Calculated properties

formula; space group; theory; E_hull [meV per atom]; cohesive energy per atom [eV atom⁻¹]; total density of states (TDOS) at EF [per eV per atom]; Sommerfeld parameter γ from the bare DOS at EF [mJ/(mol K²)]; calculated density [g/cm3]; SOC-corrected formation energy [eV atom⁻¹]
VCr3Ir12; P4/mmm; DFT-r2SCAN; 6; 6.61; 0.68; 25.8; 18.9; -0.321